Simulation summary

compound & symmetry & case & theory & Debye temperature from elastic constants [K] \\
\hline
trigonal Cs$_{2}$LiAlCl$_{6}$ & #164 & - & DFT-PBEsol & 168.9 \\
ordered Mg$_{0.5}$Hg$_{0.5}$S & Pmn2$_1$, no. 31 & - & PET-OMAD-S (machine-learned potential) & 208.1 \\
Sr3PbS4 & P4/mmm & on the lattice of Sr3CaS4 & DFT-r2SCAN & 303.5 \\
I$_5$In$_4$K & I4/m, no. 87 & - & DFT-PBEsol & 116.1 \\
AlBaO$_6$SrTa & F$\bar{4}$3m, no. 216 & - & DFT-r2SCAN & 571.5 \\
Cs$_3$I$_2$ORb & Immm, no. 71 & - & DFT-PBEsol & 99.61 \\
N$_3$Sc$_2$Zr & Immm, no. 71 & - & DFT-HSE06 & 847.4 \\
AuO$_2$Sc & R$\bar{3}$m, no. 166 & - & DFT-r2SCAN & 324.4 \\
Cr$_6$N$_2$PdPt & Fm$\bar{3}$m, no. 225 & - & MACE-MPA-0 (machine-learned potential) & 442.7 \\
BiIn$_2$LaSTe$_3$ & Pm, no. 6 & - & PET-OMat-S (machine-learned potential) & 134.1 \\
As$_2$GaIn$_3$Sb$_2$ & Amm2, no. 38 & - & PET-OMat-S (machine-learned potential) & 217.8 \\
Ge$_2$Sn & C222$_1$, no. 20 & - & DFT-PBEsol & 275.8 \\